Computed values

sodium silver cerium chloride (NaAg2CeCl8) in P2/m, #10; r2SCAN+rVV10; electron effective mass along the b axis 2.6 m_0; m_e* at 18° from [101] 12 m_0
rubidium scandium oxide (RbScO2) in P63/mmc, #194; r2SCAN; electronic part of the relative permittivity at the r²SCAN level 3.76
perovskite RbCuF3 in I4/mcm, #140; r2SCAN+U; E_hull 0.0 meV/atom; density ρ 4.82 g cm⁻³
Pm-3m MgAg(110) on P4mm BaTiO3(110); r2SCAN+rVV10; minimum interfacial distance 1.96 Å; interfacial dipole 0.51 eV
barium zinc germanide (BaZn2Ge2) in P4/nmm, #129; r2SCAN; cell volume per atom 22 Å^3/atom
Lu-Ni-Ga compound LuNiGa2 in Cmcm, #63; r2SCAN; interband ε_2 at 0.5 eV 45; interband ε_2 at 0.75 eV 29; interband ε_2 at 1 eV 18; interband ε_2 at 1.25 eV 22; interband ε_2 at 1.5 eV 27; interband ε_2 at 2 eV 24
V-Mn-Pd compound V5Mn4Pd in P4/mmm, #123; r2SCAN; vanadium 3d occupation number per atom 3.9; centre of gravity of the occupied V 3d states with respect to the Fermi energy -1.94 eV; manganese 3d occupation number per atom 5.8; centre of gravity of the occupied Mn 3d states with respect to the Fermi energy -2.53 eV; palladium 4d occupation number per atom 9.3; centre of gravity of the occupied Pd 4d states with respect to the Fermi energy -3.87 eV
Ba-Pd compound Ba2Pd in I41/amd, #141; r2SCAN; L* 72; color coordinate a* -5; colour coordinate b* 19; CIELAB chroma C* 20
TaAl28 in I-43m; r2SCAN (remark: metallic, and in good metals electrons carry most of the heat); B/G ratio 4.69; longitudinal wave speed c_L 5.96 km/s; shear-wave speed c_s 2.43 km/s; v_m 2.75 km/s; T_D 324 K; minimum lattice thermal conductivity 0.94 W/(m K)
titanium gold boride (TiAuB) in P-3m1, #164; LDA; mean density of states in a window of roughly ±0.2 eV centred on E_F 0.425 states/eV per atom
cesium rubidium copper fluoride (Cs2RbCuF6) in Fm-3m, #225; r2SCAN; calculated direct band gap 2.33 eV
zinc cobalt iridium oxide (ZnCoIrO6) in P-31c, #163; r2SCAN+U; EFG V_zz (Zn) 1.12 ×10²¹ V/m²; EFG asymmetry (Zn) 0.62; abs(C_Q) for Zn 3.29 MHz; highest Zn NQR frequency 0.928 MHz; EFG asymmetry (Co) 0.39
rubidium potassium gold phosphide (RbKAuP) in P21/m, #11; r2SCAN+rVV10; calculated direct band gap 1.09 eV; calculated SOC-corrected band gap 1.00 eV
Sc-Zn compound Sc2Zn3 in Cmcm, #63; r2SCAN; C11 110 GPa; C12 49.0 GPa; C13 50.6 GPa; C22 169 GPa; C23 53.2 GPa; C33 171 GPa
ScHCl in R-3m, #166, neutral interstitial Cl (Cl_i), pure-element reservoirs, 24-atom supercell; vdW-DF3-opt2 (remark: doubtful: it includes the strain energy of another functional's geometry); formation enthalpy 1.2 eV
strontium iridium nitride (Sr2IrN2) in I4/mmm, #139; r2SCAN; density ρ 6.88 g cm⁻³; energy relative to competing phases -11 meV/atom; atomization energy per atom 4.77 eV atom⁻¹; total DOS at the Fermi energy 0.47 per eV per atom